At the HSE06 level, Sc2ZrNiCu2Ga3 (Amm2) shows a volume of the conventional unit cell (18 atoms) of 288.7 Å³ and a volume per atom of 16.04 Å³. According to PBEsol, NaCd2InSeS3 (Cm) has a volume of the conventional unit cell (Z = 2) of 421.2 Å³.